First-principles data

1. Cu2CdSnTeSe3 (Cm): HSE06+SOC smallest principal electron effective mass 0.085 m0, largest principal electron effective mass 0.099 m0, electron density-of-states effective mass 0.082 m0, NC (300 K) 5.9e+17 cm⁻³, effective mass of a hole (m*h) 0.50 m0, mh* in the lightest direction 0.29 m0
2. Ba6Ru3O14 (P3): HSE06 smallest principal electron effective mass 9.4 m0, electron density-of-states effective mass 8.6 m0, NC (300 K) 6.4e+20 cm⁻³, effective mass of a hole (m*h) 21 m0, mh* in the lightest direction 9.4 m0, hole density-of-states effective mass 7.0 m0
3. SrMg2Bi2 (P-3m1): HSE06+SOC smallest principal electron effective mass 0.050 m0, largest principal electron effective mass 0.054 m0, electron density-of-states effective mass 0.045 m0, NC (300 K) 2.4e+17 cm⁻³, effective mass of a hole (m*h) 0.32 m0, mh* in the lightest direction 0.31 m0